Au2MnSnS4 (I-42m) / SCAN (remark: another spin order may be lower) / total spin moment per formula unit 4.88 μB
TlRuO3 (R-3) / r²SCAN / magnetic moment 0.00 μB/formula unit
Cs₂Cd₇Te₈ (C222, No. 21) / r2SCAN+rVV10 / magnetic moment per formula unit 0.00 μB
Ca₃C₁₈F₂ (P3m1, No. 156) / r2SCAN+rVV10 / net moment 0.00 μB/formula unit
CaMnO3 (Cmcm) / r²SCAN / magnetic moment per formula unit 0.00 μB
Rb₂NaPu₃O₁₂ (R-3m, No. 166) / r2SCAN+U / magnetic moment per formula unit 1.00 μB
CdZn₃Te₄ (P-43m, No. 215) / HSE / magnetic moment per formula unit 0.00 μB
Cu₂Mg₃(AsO₄)₃ (C2/c, No. 15) / r²SCAN / total spin moment 0.00 μB per formula unit
W₃Ru₃Cd (Pm, No. 6) / r²SCAN / magnetic moment per formula unit 0.00 μB
MnTi₂Cl₆ (P-31m, No. 162) / r2SCANh / magnetic moment per formula unit 1.00 μB
Al₂SnO₅ (P-1, No. 2) / r²SCAN / magnetic moment 0.00 μB/formula unit
Ti₅IrO₁₂ (I4₁md, No. 109) / r2SCAN+U / net moment 0.00 μB/formula unit
CaCu₂SiSe₂S₂ (C2, No. 5) / r²SCAN / total magnetic moment per formula unit 0.00 μB
bismuth tellurium iodide (P3m1, No. 156) / r2SCAN+D4 / total magnetic moment per formula unit 0.00 μB
BaCoTaO₅ (C2/c, No. 15) / vdW-DF-C09 (remark: other calculations of this phase find no net moment) / net magnetic moment 4.0 μB per formula unit
Mn₃S₂Te (P3m1, No. 156) / optB86b-vdW (remark: not the ground state) / net magnetic moment 14.49 μB/formula unit
LiCoSnO4 (Imma) / PBE+U / net magnetic moment 0.00 μB/formula unit
SrSnNbN₃ (P2₁/c, No. 14) / r²SCAN / magnetic moment 0.00 μB/formula unit
Hf₂Ti₃NbC₂N₄ (P-3m1, No. 164) / GGA-PBEsol / magnetic moment 0.00 μB per formula unit
VCoOsBe (F-43m, No. 216) / r²SCAN / net magnetic moment 0.00 μB per formula unit
Mn₃FeAl₄ (P4/mmm, No. 123) / r²SCAN / total spin moment 0.60 μB/formula unit
U₉B₂N₉ (C2/m, No. 12) / r²SCAN / total magnetic moment per formula unit 0.00 μB
lithium iodate (Pna2₁, No. 33) / r²SCAN / net magnetic moment per f.u. 0.00 Bohr magnetons
molybdenum(IV) oxide (R3m, No. 160) / r2SCAN+rVV10 / total spin moment 0.00 μB/formula unit